{"formula": "orthorhombic GaSCl", "sg": "Amm2", "xc": "HSE06+BSE", "binding energy of the first direct exciton [eV]": 0.916, "lowest bright exciton energy [eV]": 3.528, "index of refraction n at a wavelength of 589 nm accounting for electron-hole attraction": 2.137}
{"formula": "bromoform (CHBr3)", "sg": "P63", "case": "at 2 GPa", "xc": "HSE06+BSE", "binding energy of the first direct exciton [eV]": 1.494, "lowest bright exciton energy [eV]": 3.940, "index of refraction n at a wavelength of 589 nm accounting for electron-hole attraction": 2.090}
{"formula": "monoclinic AsOF", "sg": "P21", "case": "(010) in-plane biaxial strain of -0.5%", "xc": "HSE06+BSE", "binding energy of the first direct exciton [eV]": 1.180, "lowest bright exciton energy [eV]": 4.429, "index of refraction n at a wavelength of 589 nm accounting for electron-hole attraction": 1.965}
{"formula": "cubic CSe2", "sg": "Pa-3", "xc": "HSE06+BSE", "binding energy of the first direct exciton [eV]": 1.753}